Within GGA-PBEsol, orthorhombic MoV₁₁ (space group Immm) (+1.5% uniaxial strain along [010], other dimensions held) is found to have a N(E) within ~0.4 eV of E_F of 1.530 states/eV per atom, an E_strained − E_unstrained of 2.897 meV/atom and a tension-positive uniaxial stress of 4.480 GPa.
Within HISS+SOC, tetragonal ordered Zr₀.₅Ti₀.₅Au₄ (space group P4/m) is found to have a N(E) within ~0.4 eV of E_F of 0.325 states/eV per atom and an enthalpy of mixing ΔH_mix from the I4/m end members TiAu₄ and ZrAu₄ of 1.965 meV/atom.
Within PBEsol+D3(BJ), monoclinic ordered AgBr₀.₅I₁.₅ (space group Pm) is found to have a N(E) within ~0.4 eV of E_F of 0.591 states/eV per atom.
Within HSE, tetragonal Ag₄Ga₃InLa₂ (space group P4̄m2) is found to have a N(E) within ~0.4 eV of E_F of 0.502 states/eV per atom.
Within r²SCAN, Mn_Ta in tetragonal AuHf₂Ta (space group P4/mmm) (1 in 8) is found to have a N(E) within ~0.4 eV of E_F of 0.883 states/eV per atom.
Hf_Zr (14-fold site) in orthorhombic AlNZr₃ (space group Cmcm) (1 in 18) was studied in r2SCAN+SOC, where its N(E) within ~0.4 eV of E_F equals 0.542 states/eV per atom.
Within r²SCAN, a 2D sheet of HfSe₈Ti₂V is found to have a N(E) within ~0.4 eV of E_F of 0.287 states/eV per atom, a spin polarisation of the electronic states near the Fermi level of 62.03 % and a largest atomic spin magnetic moment of 1.405 Bohr magnetons.
TiNb3Co7Cu (space group R3m) (-4.5% uniaxial strain along [11-20]) was studied in LDA, where its N(E) within ~0.4 eV of E_F equals 1.415 states/eV per atom.
Sr9Cd4Bi9 (space group Pbam) (-1% biaxial strain in the (010) plane) was studied in r2SCAN+D3(BJ), where its N(E) within ~0.4 eV of E_F equals 0.257 states/eV per atom, its E_strained − E_unstrained equals 1.378 meV/atom and its average in-plane stress (σ_xx + σ_yy)/2 (tensile > 0) equals -0.686 GPa.
Within HSE, S_F (4-fold site) in tetragonal F₅NaNbORb₂ (space group I4mm) (1 in 20) (remark: doubtful: the average over energy may be far from the value at the Fermi level itself, and can even change the other way) is found to have a N(E) within ~0.4 eV of E_F of 0.256 states/eV per atom.
tetragonal NbNi₈Rh₄W₃ (space group I4/mmm) was studied in LDA, where its N(E) within ~0.4 eV of E_F equals 0.994 states/eV per atom.
Within LDA, hexagonal HfN₆Zr₅ (space group P6̄m2) is found to have a N(E) within ~0.4 eV of E_F of 0.273 states/eV per atom.
Within r²SCAN, monoclinic AgInSr₆ (space group C2/m) is found to have a N(E) within ~0.4 eV of E_F of 0.921 states/eV per atom.
Within WC, hexagonal Pt₂Si₃ (space group P6₃/mmc) is found to have a N(E) within ~0.4 eV of E_F of 0.289 states/eV per atom.
Within GGA-PBEsol, orthorhombic CGeSi₈ (space group Imm2) is found to have a N(E) within ~0.4 eV of E_F of 0.084 states/eV per atom.
rhombohedral Nb₃O₆W (space group R3) was studied in LDA, where its N(E) within ~0.4 eV of E_F equals 0.623 states/eV per atom.